Simulation summary

AuPtSn<sub>2</sub> (space group P-3m1, no. 164) | r²SCAN | plasma frequency: 6.36 eV | rms Fermi velocity: 8.55 ×10⁵ m/s | resistivity times mean free path: 11.3 ×10⁻¹⁶ Ω m² | lowest plasma frequency: 5.50 eV | highest plasma frequency: 6.75 eV | resistivity times mean free path along best axis: 10.4 ×10⁻¹⁶ Ω m²
BrMgS<sub>2</sub>Sb (space group C2/m, no. 12) | HSE | calculated band gap: 2.63 eV
PuS<sub>4</sub>Tl<sub>2</sub>Y (space group P2/m, no. 10) | HSE | calculated band gap: 2.27 eV
Ge<sub>6</sub>NiY<sub>2</sub> (space group Amm2, no. 38) | r²SCAN | energy of formation: -0.54 eV per atom
CdS2 (space group P-421m) | r2SCAN+rVV10 | energy of formation: -0.41 eV per atom
Y4AsS3 (space group Pm-3m) | r²SCAN | field gradient Vzz (As): 0.00 ×10²¹ V/m² | field gradient Vzz (S): 0.62 ×10²¹ V/m² | field gradient's asymmetry (S): 0.00 | quadrupole coupling size (S): 1.03 MHz | highest NQR line (S): 0.517 MHz
SnO<sub>2</sub> (tin(IV) oxide) (space group I-42d, no. 122) | MACE-MPA-0 (machine-learned potential) | bulk modulus: 22 GPa [measured: SnO2 (cassiterite, P42/mnm): bulk modulus = 218 GPa (isothermal)]
GaPtTi<sub>6</sub> (space group Pm-3, no. 200) | r²SCAN | plasma frequency: 2.89 eV | rms Fermi velocity: 2.22 ×10⁵ m/s | resistivity times mean free path: 14.1 ×10⁻¹⁶ Ω m² | spin polarisation of current: 7 %
CrCuHfS<sub>4</sub> (space group Imma, no. 74) | r²SCAN | electron density of states mass: 0.35 m_e | effective density of conduction states at 300 K: 5.3e+18 per cm³ | distance to the next conduction band of its spin: 0.20 eV | hole mass: 0.83 m_e | hole density of states mass: 1.3 m_e | effective density of valence states at 300 K: 3.6e+19 per cm³
Mg5Ni9P7 (space group P-6) | r²SCAN | reflectance (450 nm): 37 % | reflectance (550 nm): 41 % | reflectance (633 nm): 46 % | reflectance (650 nm): 48 %
4H-carborundum, (Be<sub>Si</sub>–Mg<sub>Si</sub>) defect complex | HSE | binding energy (positive if they attract) (Be_Si(0) + Mg_Si(0) → Be_Si–Mg_Si(0)): 0.77 eV | binding energy (positive if they attract) (Be_Si(-1) + Mg_Si(0) → Be_Si–Mg_Si(-1)): 0.43 eV | binding energy (positive if they attract) (Be_Si(-1) + Mg_Si(-1) → Be_Si–Mg_Si(-2)): 0.01 eV | binding energy (positive if they attract) (Be_Si(-2) + Mg_Si(-1) → Be_Si–Mg_Si(-3)): -0.37 eV
Al<sub>9</sub>BO<sub>19</sub>Si<sub>2</sub> (space group Cm, no. 8) | r²SCAN | energy above hull: 12 meV/atom | cohesive energy: 6.48 eV/atom | density: 3.12 g/cm³